Simulation summary

Formula  Symmetry  Theory  Result
1T-titanium(IV) selenide  -  r²SCAN+D4  unit-cell volume (Z = 1) 66.99 Å³
B2 HfRu  Pm3̄m, no. 221  HSEsol  unit cell volume (2 atoms) 32.92 Å³
Cd4S3Se  Amm2  GGA-PBE  cell volume 431.9 Å³; number of formula units Z 2; volume per atom 26.99 Å³
Ti₂V₄MoWSi₄  Cm, no. 8  HSE  cell volume V 330.6 Å³; number of formula units Z 2; volume per atom 13.77 Å³
RbSn2PCl6  P4/mmm  GGA-PBEsol  cell volume 299.6 Å³; number of formula units Z 1; volume per atom 29.96 Å³
In2SnBr2I2  C2/m  HSE  volume of the unit cell (Z = 2) 548.5 Å³
B₂NP  Cm, no. 8  GFN1-xTB (tight binding)  volume of the conventional unit cell 78.63 Å³; number of formula units Z 2; volume per atom 9.828 Å³
Sr₂RuO₅  Pnma, no. 62  r²SCAN  unit cell volume 424.6 Å³; number of atoms in the cell 32
USnBr6  P-1  r²SCAN+rVV10  conventional cell volume 579.8 Å³; number of atoms in the cell 16
Ta₄VPd  Amm2, no. 38  optPBE-vdW  volume of the unit cell 204.2 Å³; number of formula units Z 2; volume per atom 17.02 Å³
alpha-anhydrous cadmium sulfate  Pmn2₁, no. 31  optB86b-vdW  unit cell volume 147.5 Å³; number of atoms in the cell 12
tetragonal WO3  P4/ncc  PET-OMAD-S (machine-learned potential)  volume of the unit cell 218.6 Å³; number of atoms in the cell 16